| Compound | Space group | Case | Theory | Result |
|---|---|---|---|---|
| Sc₃RhPd₂Sn₃ | No. 189 | - | r²SCAN | electric field gradient V_zz at Sc 0.51 ×10²¹ V/m²; Sc quadrupolar asymmetry parameter η_Q 0.84; unsigned quadrupole coupling constant (QCC) of Sc 2.73 MHz; position of the highest-frequency peak in the scandium NQR spectrum 0.541 MHz; electric field gradient V_zz at Rh 9.78 ×10²¹ V/m²; Rh quadrupolar asymmetry parameter η_Q 0.00 |
| BaZn₂Ga₂ | No. 139 | - | r²SCAN | plasma frequency 5.42 eV; Fermi-surface rms average of v_F 7.97 ×10⁵ m/s; λ × ρ_0 13.9 ×10⁻¹⁶ Ω m²; smallest principal plasma frequency 5.37 eV; max. plasma freq. 5.50 eV; ρ × λ (best axis) 13.5 ×10⁻¹⁶ Ω m² |
| BeSi₃B₂₁P₃ | No. 6 | - | r²SCAN | shear modulus μ 167 GPa; Young's modulus of elasticity 384 GPa |
| C₂H₁₁N₂O₄P | No. 14 | - | r2SCAN+rVV10 | electron effective mass 1.40 m0 |
| calcium metaniobate | No. 12 | - | r²SCAN | dν/dP of the highest-wavenumber mode 3.0 cm-1/GPa; mode Grüneisen parameter γ of the highest optical phonon 0.34; lowest Grüneisen parameter among modes from 50 cm-1 upward -1.24; modulus of volume elasticity 99 GPa |
| CeMn4S8 | R-3m | - | r²SCAN | N(E_F) 0.42 per eV per atom |
| V4AlC3 MAX phase | P63/mmc | - | r²SCAN | electric field gradient V_zz at Al -3.52 ×10²¹ V/m²; Al quadrupolar asymmetry parameter η_Q 0.00; unsigned quadrupole coupling constant (QCC) of Al 12.5 MHz; position of the highest-frequency peak in the aluminum NQR spectrum 3.74 MHz |
| PtTa₂Te₆ | No. 12 | - | r2SCAN+rVV10 | D(E) averaged from about 0.2 eV below to about 0.2 eV above E_F 0.440 states/eV per atom |
| Pt₃Ag₂Cu | No. 164 | -1% [112̄0] uniaxial strain | HSE06 | mean atomic volume 15.2 Å3/atom |
| MgPbZn₄Te₆ | No. 156 | cell parameters taken from MgHgZn₄Te₆ | HSE06 | calculated electronic band gap 1.47 eV |
| Cs₂CdHfS₄ | No. 70 | - | r2SCAN+rVV10 shifted to the HSE06 gap | long-wavelength index of refraction 2.00; clamped-ion dielectric permittivity ε(∞) 4.00; n at 589 nm 2.07; long-wavelength refractive-index anisotropy 0.084; birefringence Δn at 589 nm 0.094; constringence 19 |
| La₃Pd₄Ag₂ | No. 12 | - | r²SCAN | plasma frequency 2.85 eV; Fermi-surface rms average of v_F 3.74 ×10⁵ m/s; λ × ρ_0 24.2 ×10⁻¹⁶ Ω m²; smallest principal plasma frequency 2.37 eV; max. plasma freq. 3.16 eV; ρ × λ (best axis) 20.7 ×10⁻¹⁶ Ω m² |